First-principles data

At the r2SCAN level, PuCoGa (space group P-62m) shows an energy above hull of 20 meV/atom, a cohesive energy of 3.93 eV/atom, a states at Fermi level of 1.06 per eV per atom, an unenhanced Sommerfeld coefficient of 7.47 mJ/(mol K²), a density of 11.93 g/cm³ and a formation energy with spin-orbit coupling of -0.356 eV/atom.
According to r2SCAN, Pd2HfIn (space group P4/mmm) has an energy above hull of 60 meV/atom, a cohesive energy of 4.91 eV/atom, a states at Fermi level of 0.48 per eV per atom, an unenhanced Sommerfeld coefficient of 4.56 mJ/(mol K²), a density of 11.61 g/cm³ and a formation energy with spin-orbit coupling of -0.673 eV/atom.
At the r²SCAN+rVV10 level, La8GeSe3S4 (space group R-3m) shows an energy above hull of 12 meV/atom, a cohesive energy of 5.88 eV/atom, a states at Fermi level of 0.46 per eV per atom, an unenhanced Sommerfeld coefficient of 17.4 mJ/(mol K²) and a density of 5.95 g/cm³.
According to r2SCAN, K3Na2TlF9 (space group P-3m1, trigonal) has an energy above hull of 68 meV/atom, a cohesive energy of 3.49 eV/atom, a states at Fermi level of 0.69 per eV per atom, an unenhanced Sommerfeld coefficient of 24.3 mJ/(mol K²), a density of 3.66 g/cm³ and a formation energy with spin-orbit coupling of -2.506 eV/atom.